Simulation summary

Sr2Ag4Zn3Ga (space group P-4m2, no. 115) by DFT (r2SCAN) => plasma frequency ωp 4.89 eV, square root of the mean-square Fermi velocity 6.98 ×10⁵ m/s, electrical resistivity times electron MFP 15.2 ×10⁻¹⁶ Ω m², minimum plasma frequency 3.96 eV, maximum plasma energy ħω_p 5.30 eV, product of bulk resistivity and mean free path (ρ0λ) along the optimal axis 12.7 ×10⁻¹⁶ Ω m²
UFeGa (space group P-62m, no. 189), +1.6% uniaxial deformation along [0001] by DFT (PBEsol) => magnetic moment 0.19 Bohr magnetons per atom